PBEsol+SOC run on Rh3Tl2S2 in R-3m finished: (1/ρ)(dρ/dT) at 300 K = 0.35 % per K, ρ(77 K) = 19 μΩ cm, resistivity of a 8 nm nanowire along the most favorable of the three axes at 300 K = 98 μΩ cm, current-weighted average electron MFP ⟨ℓ⟩ at 300 K = 2.2 nm, Drude relaxation time at 300 K = 5.9 fs, electronic heat conductivity λe at 300 K by the Wiedemann–Franz–Lorenz law = 7.2 W/mK
r²SCAN run on SrMgIn2 in Pnma (remark: metallic, and in good metals electrons carry most of the heat) finished: B/G ratio = 1.52, longitudinal wave speed cL = 3.80 km/s, vt = 2.25 km/s, average elastic wave velocity vm = 2.50 km/s, TD = 245 K, κL,min = 0.50 W/mK